With r2SCAN+rVV10, we obtain for C14H11BrN2O4 in P-1 an occupation n_2p per N atom of 2.8, a barycentre of the filled part of the N 2p band referenced to the valence band edge E_v of -7.05 eV, an occupation n_4p per Br atom of 5.0 and a barycentre of the filled part of the Br 4p band referenced to the valence band edge E_v of -2.47 eV.

Calculations on a random substitutional alloy of Ti0.25Hf0.75Si in Pnma with r²SCAN yield a formation energy per atom of -0.83 eV atom⁻¹.